Simulation summary

Ca2FeCoB2 (space group No. 115); r²SCAN+rVV10; E_hull: 67 meV/atom; cohesive energy per atom: 4.69 eV/atom; electronic density of states at the Fermi level N(EF): 0.56 per eV per atom; γ_band: 7.98 mJ/(mol K²); density: 3.44 g/cc
PrY3S6 (space group P21/m); DFT-r2SCAN; CV,m at 50 K: 55 J/(mol K); CV,m at 100 K: 139 J/(mol K); CV,m at 200 K: 210 J/(mol K); CV,m at 298 K: 230 J/(mol K); CV,m at 600 K: 244 J/(mol K); CV,m at 1000 K: 248 J/(mol K)